We ran r²SCAN+rVV10 on SmSF (001) deposited on KMnF3 (100) and found that its work of separation (WoS) is 0.629 J/m², its d_min (film–substrate) is 2.39 angstrom and its dipole-induced potential shift at the interface is 1.18 eV.
When Ta (110) deposited on AlAs (110) is calculated with r²SCAN+rVV10 (remark: this method failed a lab check: work of separation), the work of separation (WoS) is 2.64 J/m².
We ran r²SCAN+rVV10 on LaOCl (001) deposited on InP (110), lattice match 2 and found that its work of separation (WoS) is 0.401 J/m², its d_min (film–substrate) is 2.78 angstrom and its dipole-induced potential shift at the interface is -0.173 eV.
When Ta2Se3 (10-1) deposited on tetragonal HfO2 (100) is calculated with r²SCAN+rVV10 (remark: this method failed a lab check: work of separation), the work of separation (WoS) is 0.721 J/m².
When CuPd (110) deposited on thortveitite-type Y2Si2O7 (110) is calculated with r²SCAN+rVV10 (remark: this method failed a lab check: a work of adhesion's change between two substrates), the interfacial cleavage energy is 1.10 J/m², the metal–substrate work of adhesion Wa (not exceeding 2σ_metal) is 1.10 J/m² and the θc is 116 degrees.
We ran r²SCAN+rVV10 on W2B (001) deposited on LaCu2 (10-11) and found that its work of separation (WoS) is 3.35 J/m², its d_min (film–substrate) is 2.52 angstrom and its work function difference (W2B minus LaCu2) is 2.00 eV.
We ran r²SCAN+rVV10 on ZnPtF6 (01-12) deposited on HfO2 (010) (Pbca) and found that its work of separation (WoS) is 1.56 J/m², its d_min (film–substrate) is 1.93 angstrom and its dipole-induced potential shift at the interface is 1.25 eV.
When Ir (111) deposited on Ag2BaGeS4 (110) is calculated with r²SCAN+rVV10 (remark: this method failed a lab check: work of separation), the work of separation (WoS) is 1.58 J/m².
We ran r²SCAN+rVV10 on Ca (100) deposited on Ca3Ti2O7 (100) (remark: this method failed a lab check: work of separation) and found that its work of separation (WoS) is 1.53 J/m².
When P63/mmc C(0001) on P6/mmm ThIr5(0001) is calculated with r²SCAN+rVV10, the work of separation (WoS) is 1.34 J/m² and the d_min (film–substrate) is 2.20 angstrom.
When Sr(001) on Mo2C(101) (ζ-Fe2N structure) is calculated with r²SCAN+rVV10, the interfacial cleavage energy is 1.87 J/m², the metal–substrate work of adhesion Wa (not exceeding 2σ_metal) is 0.837 J/m², the θc is 0 degrees and the interfacial spacing d is 1.99 angstrom.
When Sr3SnO (110) deposited on CuAl (11-2) is calculated with r²SCAN+rVV10, the work of separation (WoS) is 1.23 J/m², the d_min (film–substrate) is 2.68 angstrom and the work function difference (Sr3SnO minus CuAl) is -2.47 eV.
We ran r²SCAN+rVV10 on Rh (100) deposited on orthorhombic CsPbBr3 (010) (remark: this method failed a lab check: work of separation) and found that its work of separation (WoS) is 1.35 J/m².
When CuInSe2 (110) deposited on CuGaSe2 (110) is calculated with r²SCAN+rVV10, the interfacial separation energy per unit area is 1.10 J/m², the closest approach of atoms across the junction is 2.38 angstrom and the dipole-induced energy shift at the interface is 0.01 eV.
When Pm-3m KMgF3(100) on P63/mmc WS2(0001) is calculated with r²SCAN+rVV10, the work of separation (WoS) is 0.355 J/m², the d_min (film–substrate) is 2.87 angstrom and the dipole-induced potential shift at the interface is 0.0568 eV.
We ran r²SCAN+rVV10 on Fm-3m LaSb(100) on Fm-3m Cu(100), fit 3 and found that its work of separation (WoS) is 1.73 J/m², its d_min (film–substrate) is 2.57 angstrom and its work function difference (LaSb minus Cu) is -0.719 eV.
When Pnma GdScO3(110) on Pbcn BiVO4(010) is calculated with r²SCAN+rVV10, the work of separation (WoS) is 1.45 J/m², the d_min (film–substrate) is 1.80 angstrom and the dipole-induced potential shift at the interface is -0.47 eV.
We ran r²SCAN+rVV10 on Pb (001) deposited on B-terminated aluminium diboride-type TaB2 (0001) and found that its interfacial cleavage energy is 1.36 J/m², its metal–substrate work of adhesion Wa (not exceeding 2σ_metal) is 0.93 J/m², its θc is 0 degrees and its interfacial spacing d is 2.50 angstrom.
We ran r²SCAN+rVV10 on P-3m1 Ta2C(0001) on Fddd RuGa2(001) (remark: this method failed a lab check: work of separation) and found that its work of separation (WoS) is 4.77 J/m².
When F-43m AlAs(110) on R-3m Sb2Te2Se(0001) is calculated with r²SCAN+rVV10, the work of separation (WoS) is 0.223 J/m², the d_min (film–substrate) is 2.96 angstrom and the dipole-induced potential shift at the interface is 0.360 eV.
We ran r²SCAN+rVV10 on Cs (100) deposited on LaP (100) (remark: this method failed a lab check: work of separation) and found that its work of separation (WoS) is 0.42 J/m².
When P42/ncm AuI(001) on Cmm2 V2MoO8(010) is calculated with r²SCAN+rVV10, the work of separation (WoS) is 0.27 J/m² and the d_min (film–substrate) is 2.95 angstrom.
When Dy2O2Te (101) deposited on WSe2 (0001) is calculated with r²SCAN+rVV10, the work of separation (WoS) is 0.489 J/m², the d_min (film–substrate) is 3.11 angstrom and the dipole-induced potential shift at the interface is -1.12 eV.
When CuAlSe2 (110) deposited on ZnSe (110) is calculated with r²SCAN+rVV10, the work of separation (WoS) is 1.11 J/m², the d_min (film–substrate) is 2.39 angstrom and the dipole-induced potential shift at the interface is 0.222 eV.